Computed values

Cs3PbF6 (P21/c, No. 14) by r2SCAN meta-GGA => energy above hull 41 meV/atom, cohesive energy 3.70 eV/atom, density 4.89 g/cm³, formation energy with spin-orbit coupling -2.656 eV/atom
CoGa2IO8 (Cmmm, No. 65) by r2SCAN meta-GGA => energy above hull 37 meV/atom, cohesive energy 4.06 eV/atom, density 6.16 g/cm³, formation energy with spin-orbit coupling -1.186 eV/atom
SrAuScTe3 (Pnma, No. 62) by r2SCAN+rVV10 => energy above hull 51 meV/atom, cohesive energy 4.16 eV/atom, density 6.89 g/cm³, formation energy with spin-orbit coupling -1.239 eV/atom
DyHo2YN4 (P2/m, No. 10) by r2SCAN meta-GGA (remark: 4f levels left out) => energy above hull 2 meV/atom, density 9.15 g/cm³
Rb3PuV2O8 (P-3m1, No. 164) by r2SCAN+U => energy above hull 9 meV/atom, density 4.79 g/cm³
Cs3Ce2PuSe6 (C2/m, No. 12) by r2SCAN+rVV10 => energy above hull 1 meV/atom, cohesive energy 4.54 eV/atom, density 5.60 g/cm³
K2LiRh3F12 (R-3m, No. 166) by r2SCAN meta-GGA => energy above hull 46 meV/atom, cohesive energy 3.92 eV/atom, density 3.88 g/cm³
Ba3Sc2TeO9 (P63mc, No. 186) by r2SCAN meta-GGA => energy above hull 0.0 meV/atom, cohesive energy 5.78 eV/atom, density 5.86 g/cm³, formation energy with spin-orbit coupling -2.973 eV/atom
Ag2Cl13 (P-1) by r2SCAN+rVV10 => energy above hull 61 meV/atom, cohesive energy 1.85 eV/atom, density 2.85 g/cm³
TlIr(PO4)2 (C2/m, No. 12) by r2SCAN meta-GGA => energy above hull 53 meV/atom, cohesive energy 4.92 eV/atom, density 5.67 g/cm³, formation energy with spin-orbit coupling -1.686 eV/atom
Ca10(PO4)6S (P-3, No. 147) by r2SCAN meta-GGA => energy above hull 0.0 meV/atom, cohesive energy 5.86 eV/atom, density 3.15 g/cm³
RbCaCoCl5 (C2/c, No. 15) by r2SCAN+U+rVV10 => energy above hull 41 meV/atom, density 2.57 g/cm³